Computed values

compound & symmetry & system & theory & ΔEQ(Au) [mm/s] \\
\hline
Mn5AuS8 & F-43m & 197Au Mössbauer spectrum & r2SCAN & 0.00 \\